{"compound": "Tl2MnBr2Cl2", "space_group": "C2/m", "method": "HSE", "calculated E_g^dir [eV]": 3.93, "calculated electronic band gap E_g with SOC included [eV]": 3.50}
{"compound": "potassium scandium titanium oxide (KScTi2O6)", "space_group": "Imm2", "method": "HSE", "remark": "doubtful", "m_e* [m_e]": 1.33}
{"compound": "Y-Mn-Pt compound Y2MnPt9", "space_group": "P4/mmm", "method": "r²SCAN", "principal EFG component V_zz at the Y site [×10²¹ V/m²]": -0.21, "asymmetry parameter of the electric field gradient at Y": 0.00, "principal EFG component V_zz at the Mn site [×10²¹ V/m²]": -0.27, "asymmetry parameter of the electric field gradient at Mn": 0.00, "absolute value of the nuclear quadrupole coupling constant of manganese [MHz]": 2.17, "highest-frequency Mn NQR line [MHz]": 0.651}
{"compound": "HfZrSeS5", "space_group": "Pm", "method": "r²SCAN + spin-orbit coupling", "remark": "The undoped crystal's own electrons and holes change the coefficient by 10 μV/K or more up to 10¹⁸ per cm³ at 900 K, and the second set's often at heavier doping and lower temperature too. Those values hang on the gap, and on giving electrons and holes the same relaxation time. r2SCAN usually makes a gap too narrow. HSE06 gives these bands a gap of 1.76 eV", "intrinsic S(600 K) along the σ_max axis [uV/K]": 271, "intrinsic S(900 K) along the σ_max axis [uV/K]": 170, "intrinsic thermopower along the second most conductive direction at 600 K [uV/K]": -1102, "intrinsic thermopower along the second most conductive direction at 900 K [uV/K]": -822, "undoped Seebeck coefficient along the third-best conducting direction at 600 K [uV/K]": 85, "undoped Seebeck coefficient along the third-best conducting direction at 900 K [uV/K]": 130}
{"compound": "cubic perovskite strontium metasilicate", "system": "substitutional Co on the Sr site", "method": "HSE", "(+/0) donor level above the valence band [eV]": 0.44, "(+/0) donor level below the conduction band [eV]": 4.27, "(0/-) acceptor level above the valence band [eV]": 4.16, "(0/-) acceptor level below the conduction band [eV]": 0.55}
{"compound": "nickel silicide (Ni5Si)", "space_group": "P-62m", "system": "+0.75% uniaxial deformation along [11-20]", "method": "GGA-PBEsol", "volume per atom [Å3/atom]": 10.4}
{"compound": "Ti5Co2Pd13", "space_group": "P4/mmm", "system": "double counting: fixed, bands: pbesol, kelvin: 600", "method": "PBEsol+DMFT at 600 K with a fixed double counting", "smaller of the magnetic-ion shares of the valence and conduction band edge states in DMFT, taken as 0 when no gap exists or a wide band sets it [%]": 0.00}
{"compound": "TaSe2F", "space_group": "Imma", "method": "SevenNet-0 (machine-learned potential)", "formation energy per atom [eV/atom]": -1.03}
{"compound": "Zr-Al compound Zr5Al", "space_group": "P4/mmm", "method": "r²SCAN", "Zr 4d PDOS at E_F (states/eV/Zr atom)": 1.06, "Al 3p PDOS at E_F (states/eV/Al atom)": 0.28}
{"compound": "cesium palladium fluoride (Cs2PdF6)", "space_group": "Fm-3m", "method": "DD-PBE0", "calculated min. direct gap [eV]": 7.910}
{"compound": "tungsten manganese aluminum boride (WMn2AlB4)", "space_group": "Pmmm", "method": "HSE12s", "DOS near E_F (about ±0.2 eV) [states/eV per atom]": 0.248, "spin polarisation near the Fermi level [%]": 7.44, "maximum local spin moment [μB]": 4.080}
{"compound": "potassium copper vanadium telluride (K2Cu2VTe4)", "space_group": "C222", "method": "HSE", "calculated bandgap E_g for a single spin orientation [eV]": 1.86}
{"compound": "Ba-Sr-Ca compound BaSr9Ca4", "space_group": "P63/mmc", "method": "r²SCAN", "magnetic moment per atom [μ_B/atom]": 0.00}
{"compound": "TiN(001)/CaF2(110) (fluorite type)", "method": "r²SCAN+rVV10 with HSE06 band edges", "Schottky barrier to the conduction band [eV]": 2.50}
{"compound": "Cu", "space_group": "Fm-3m", "method": "rev-vdW-DF2", "elastic stiffness constant C33 [GPa]": 185, "elastic stiffness constant C44 [GPa]": 79.8, "elastic stiffness constant C66 [GPa]": 79.8, "experiment": "C44 75 GPa (from elastic measurements), C66 75.2 GPa (single crystal)"}
{"compound": "CsMn2Br6", "space_group": "C2/m", "method": "r²SCAN+U+rVV10", "spontaneous magnetization [T]": 0.33}
{"compound": "strontium gold zirconium oxide (Sr16AuZr7O32)", "space_group": "P-1", "method": "GGA-PBEsol", "formation energy per atom [eV/atom]": -3.01}
{"compound": "zircon-type neodymium vanadate", "method": "r²SCAN", "mean on-site interatomic force constant (IFC) for Nd [N/m]": 213, "mean on-site interatomic force constant (IFC) for V [N/m]": 812, "mean on-site interatomic force constant (IFC) for O [N/m]": 237}
{"compound": "InSe(0001) (P-6m2) on a trigonal La2O3(0001) substrate", "method": "r²SCAN+rVV10 with HSE06 band edges", "ΔE_v (InSe relative to La2O3) [eV]": 0.580, "ΔE_c (InSe relative to La2O3) [eV]": -3.59}
{"compound": "potassium palladium neptunium sulfide (KPdNp2S4)", "space_group": "Cmcm", "method": "r²SCAN", "on-site magnetic moment m_Pd [μB]": -0.18, "on-site magnetic moment m_Np [μB]": 3.39}
{"compound": "cadmium zinc selenide (CdZnSe2)", "space_group": "Cm", "method": "r²SCAN+rVV10 and r²SCAN", "Fröhlich polaron constant α of conduction electrons": 0.374, "electron polaron stabilization energy [meV]": 10, "electron-polaron mass m_pol [m_e]": 0.12, "Fröhlich coupling constant α for holes": 0.809, "binding energy of the hole polaron [meV]": 23, "mean energy of the longitudinal polar phonons [meV]": 28}
{"compound": "ZrAu6Zn", "space_group": "C2/m", "method": "r²SCAN", "Zr 4d PDOS at E_F (states/eV/Zr atom)": 0.94, "Au 5d PDOS at E_F (states/eV/Au atom)": 0.083, "Zn 3d PDOS at E_F (states/eV/Zn atom)": 0.004}
{"compound": "B20 RuGe", "space_group": "P213", "method": "r²SCAN", "formation energy per atom [eV/atom]": -0.26}
{"compound": "LaIr2GaGe", "space_group": "P4/nmm", "method": "r²SCAN", "remark": "metallic, and in good metals electrons carry most of the heat", "bulk-to-shear modulus ratio": 3.26, "speed of longitudinal sound waves [km/s]": 4.30, "sound velocity v_T (shear mode) [km/s]": 2.00, "average sound speed v_avg [km/s]": 2.26, "Debye temperature (Θ_D) [K]": 253, "theoretical minimum κ_L [W m-1 K-1]": 0.66}